Crystal  Symmetry  Theory  Result
Ge5C3  P-43m  PBE  volume of the unit cell (8 atoms) 118.9 Å³; volume per atom 14.86 Å³
rhombohedral Sb  R-3m  PBE  volume of the unit cell (hexagonal axes, 6 atoms) 194.6 Å³